DFT results

compound & symmetry & theory & remark & result \\
\hline
SrPdSb & Pnma, #62 & DFT (PBE) & - & total magnetic moment 0.00 μB/formula unit \\
ZnAl₂GeN₄ & I-42m, #121 & r2SCAN meta-GGA & - & net magnetic moment per formula unit 0.00 μB \\
Ti₅Ge₃ & P6₃/mcm, #193 & PBE+D3 & - & net magnetic moment 0.00 μB/formula unit \\
RaPuCl₆ & R-3, #148 & r2SCAN+U & - & net magnetic moment per formula unit 4.0 μB \\
USb & Pm-3m, #221 & rVV10 & - & total spin moment 2.91 μB/formula unit \\
MnGe₇As₈Te₂₀ & P1, #1 & r2SCAN+rVV10 & the magnetic order is undecided & magnetic moment 5.00 μB/formula unit \\
HfTi₅N₄ & C2/m, #12 & r2SCAN meta-GGA & - & magnetic moment per formula unit 0.00 μB \\
MnPd₁₁ & Immm, #71 & r2SCAN meta-GGA & - & total spin moment per formula unit 8.14 μB \\
MnFe₂PdNi₈ & P4mm, #99 & LAK & another spin order may be lower & magnetic moment 16.41 μB/formula unit \\
Fe₆GaTl & P4/mmm, #123 & DFT (PBEsol) & another spin order may be lower & magnetic moment 13.98 μB per formula unit \\
Li₂SiO₃ & C2/m, #12 & r2SCAN0 & - & net moment per formula unit 0.00 μB \\
Ca₂Ag₂CoO₂S₂ & I4/mmm, #139 & HSE06 hybrid DFT & another spin order may be lower & total spin moment 2.93 μB per formula unit \\